Simulation summary

Formula & Symmetry & Method & ħω_p [eV] & rms Fermi velocity ⟨v_F²⟩^(1/2) [×10⁵ m/s] & ρ$_{0λ}$ product [×10⁻¹⁶ Ω m²] & ω$_{p}$,min [eV] & Highest plasma frequency ω$_{p}$ in any direction [eV] & Figure of merit ρλ along the optimal transport axis [×10⁻¹⁶ Ω m²] \\
\hline
Sc$_{5}$Mg$_{4}$Hf & No. 123 & DFT (r2SCAN) & 3.10 & 3.29 & 18.4 & 1.55 & 3.64 & 13.6 \\
V$_{12}$IrPt$_{3}$ & No. 47 & DFT (r2SCAN) & 2.58 & 1.80 & 15.0 & 2.32 & 2.78 & 13.2 \\
Y3Pt5 & Cmmm & DFT (r2SCAN) & 4.27 & 6.60 & 18.7 & 3.95 & 4.52 & 16.4 \\
CaAgZn & No. 44 & DFT (r2SCAN) & 4.84 & 5.91 & 13.9 & 4.23 & 5.88 & 10.3 \\
YCoGe$_{2}$ & No. 71 & DFT (r2SCAN) & 2.81 & 3.95 & 25.9 & 1.57 & 4.20 & 11.9 \\
Mg8Pt & I4/mmm & DFT (r2SCAN) & 5.93 & 9.39 & 13.8 & 5.63 & 6.48 & 11.8 \\
Zr3Ru4Ga & P4/mmm & DFT (r2SCAN) & 4.37 & 7.29 & 19.4 & 3.53 & 4.73 & 16.8 \\
La2Ni4CuP3 & P-4m2 & DFT (r2SCAN) & 3.17 & 3.57 & 18.6 & 1.69 & 3.70 & 13.8 \\
Nb6VW5 & Immm & DFT (r2SCAN) & 5.03 & 4.87 & 10.4 & 4.78 & 5.41 & 8.91 \\
Nb$_{3}$CoAl$_{3}$Si$_{2}$ & No. 189 & DFT (r2SCAN) & 2.73 & 3.43 & 23.5 & 2.41 & 3.28 & 15.6 \\
Ho$_{3}$Ag$_{3}$Ga$_{8}$ & No. 71 & DFT (r2SCAN) & 3.03 & 5.93 & 34.0 & 2.35 & 3.42 & 28.6 \\
MnNi$_{4}$Al & No. 12 & DFT (r2SCAN) & 3.60 & 3.19 & 12.9 & 2.49 & 4.24 & 9.56 \\
TaNiSe3 & Ama2 & r2SCAN+rVV10 & 2.06 & 2.74 & 33.5 & 1.09 & 2.88 & 18.5 \\
K$_{2}$AgSnBr$_{6}$ & No. 87 & r2SCAN+rVV10 & 2.03 & 5.46 & 65.7 & 1.92 & 2.23 & 59.1 \\
Sc$_{2}$RhAg & No. 123 & DFT (r2SCAN) & 5.45 & 5.49 & 9.65 & 5.18 & 5.95 & 8.58 \\
Sc$_{2}$Pd$_{5}$In & No. 55 & DFT (r2SCAN) & 2.56 & 2.48 & 21.2 & 2.24 & 2.71 & 18.1 \\